First-principles data

Cu$_2$PuS$_3$ in P2$_1$/m, no. 11
functional: r²SCAN+rVV10
states at Fermi level with spin-orbit coupling: 0.28 per eV per atom

SrOs$_2$O$_6$ in P$\bar{3}$1m, no. 162
functional: DFT (PBEsol)
shear modulus (Hill average): 35.74 GPa
Young's modulus (Hill average): 95.85 GPa
elastic constant C11: 207.7 GPa
elastic constant C12: 138.6 GPa
elastic constant C13: 64.78 GPa
elastic constant C33: 89.57 GPa